| Compound | Symmetry | Functional | Volume of the unit cell [Å³] | Number of formula units Z |
|---|---|---|---|---|
| B2 N1 P1 | Ima2 | GGA-PBE | 283.6 | 8 |